DFT results

Y2CuSn3 (Fmmm) was studied in r²SCAN, where its interband ε2 (3 eV) equals 15 and its interband ε2 (5 eV) equals 7.7. Within r²SCAN, a sulfur divacancy in tungstenite (tungsten disulphide) (P6$_3$/mmc, no. 194) is found to have a transition level above valence band (0/-1) of 0.79 eV. NaZnAsO4 (P63) was studied in r²SCAN, where its electrons per atom (filled shells, Zn 3d) equals 9.9, its band centre from the valence band top (filled shells, Zn 3d) equals -3.79 eV, its electrons per atom (filled shells, As 4s) equals 0.5, its band centre from the valence band top (filled shells, As 4s) equals -8.22 eV, its electrons per atom (filled shells, As 4p) equals 1.2 and its band centre from the valence band top (filled shells, As 4p) equals -4.41 eV. A neutral Se vacancy defect (site 2 of 7) in W$_3$TaSSe$_7$ (Pm, no. 6) (periodic cell with 24 atoms) was studied in r²SCAN+rVV10, where its mean outward shift of the defect site's first shell of neighbours equals -0.178 Å and its largest shift of a host atom equals 0.215 Å. Within r²SCAN, Ce$_2$Co$_7$B$_3$ (cerium cobalt boride) (P6/mmm, no. 191) is found to have a density of 8.61 g/cm³. Within PET-OMat-S (machine-learned potential), MgCd3Te4 (C2/m) (remark: doubtful: the cells may differ in a second way, such as a distortion that only some of them made, so their differences needn't come from the stated change) is found to have a lowest optical phonon at the zone centre (negative if imaginary) of 21.46 cm⁻¹. Within r²SCAN, BaOsSi (barium osmium silicide) (P4/nmm, no. 129) (remark: the magnetic order is undecided) is found to have a largest atomic moment of 0.06 μB, a magnetisation of 0.01 T and a size of the spin polarisation at Fermi level of 19 %. Within r²SCAN, LuBrI2 (P21/m) (-0.75% biaxial strain in the (010) plane) is found to have a calculated smallest direct gap of 2.976 eV. intermetallic Sc$_2$Pd$_5$Pt (Pbam, no. 55) was studied in r²SCAN, where its permittivity at 633 nm (ε1) equals 25 and its permittivity at 633 nm (ε2) equals 25. cubic thulium(III) oxide was studied in r²SCAN (remark: 4f levels left out), where its energy above hull equals 0.0 meV/atom and its density equals 9.15 g/cm³. Experiment gives Tm2O3 (Ia-3) a density of 8.77 g/cm³ (cubic). Within r²SCAN, the (100) surface of ZnAl3 (Pm-3m) is found to have a surface energy of 1.01 J/m2. CaMgAuGa (C2/m) was studied in r²SCAN, where its states at the Fermi level equals 0.38 per eV per atom.